LaRu2Si2 (I4/mmm), neutral vacant La site, La-rich limit; DFT (r2SCAN); unrelaxed formation energy: 5.06 eV; change of net moment: 0.0 μB
Y2Rh3Sn5 (Cmc21), neutral vacant Y site, 4a position, fractional coordinates 0, 0.33, 0.02, yttrium-rich environment; DFT (r2SCAN); unrelaxed formation energy: 3.32 eV; change of net moment: 0.0 μB
LiSr3IrO6 (C2/c), neutral vacant Li site, Li-rich limit; DFT (r2SCAN); unrelaxed formation energy: 3.68 eV
Pr3WO6(BO3) (P63), neutral Pr vacancy, Pr-rich; DFT (r2SCAN); unrelaxed formation energy: 15.92 eV; change of net moment without 4f moments: 1 μB
Ba2YGaS5 (P-1), neutral Ga vacancy, Ga-rich; r2SCAN+rVV10; unrelaxed formation energy: 6.01 eV; change of net moment: 1 μB
antiperovskite Mn3SnN (Pm-3m), neutral N vacancy, N-rich; DFT (r2SCAN); unrelaxed formation energy: 2.09 eV; change of net moment: 0.0 μB
beta-copper(II) niobate, neutral vacant O site, Wyckoff position 8d at (0.08, 0.09, 0.84), in the O-rich limit; DFT (r2SCAN); unrelaxed formation energy: 4.78 eV
ScTiFe4 (F-43m), neutral vacant Fe site, Fe-rich limit; DFT (r2SCAN); unrelaxed formation energy: 2.92 eV; change of net moment: -2.4 μB
Dy(SeO3)Cl (Pnma), neutral Dy vacancy, Dy-rich; DFT (r2SCAN); unrelaxed formation energy: 16.48 eV; change of net moment without 4f moments: 1 μB
scheelite-type SrZnF4, neutral vacant Sr site, Sr-rich limit; DFT (r2SCAN); unrelaxed formation energy: 15.58 eV; change of net moment: 2 μB